Rh5Ti (space group Cmmm), pressure: 5 GPa | DFT (r2SCAN) | distance from Ti to its farthest first-shell neighbor 2.691 angstrom | relative volume change -1.832 %